Calculations on Co2Pt2Ni3 (C2/m, No. 12) with PET-OMat-S (machine-learned potential) yield a cell volume V of 172.2 Å³ and a number of atoms in the cell of 14.
With r2SCAN+rVV10, we obtain for (CO2)(TeF6)2 (C2/m, No. 12) a cell volume V (34 atoms) of 473.6 Å³.
Calculations on CuZnHgBS4 (I-4, No. 82) with LDA yield a cell volume V of 275.6 Å³, a number of formula units Z of 2 and a volume per atom of 17.23 Å³.
With SevenNet-l3i5 (machine-learned potential), we obtain for HfWO4 (Cmmm) (remark: doubtful: it relaxed to a cell whose proportions differ from the given one's by over 8%) a cell volume V of 150.6 Å³ and a number of atoms in the cell of 12.
With r2SCAN, we obtain for Co5ZnAl2B2 (P4/mbm, No. 127) a cell volume V (20 atoms) of 200.2 Å³.
Calculations on Tl2ZrBr6 (R-3) with LDA yield a cell volume V (hexagonal axes, 27 atoms) of 796.7 Å³.
Calculations on Nb2MoNi (P4/mmm) with r2SCAN yield a cell volume V of 62.16 Å³ and a number of atoms in the cell of 4.
With r2SCAN, we obtain for Cu2PbTe3 (Imm2) a cell volume V (12 atoms) of 357.4 Å³.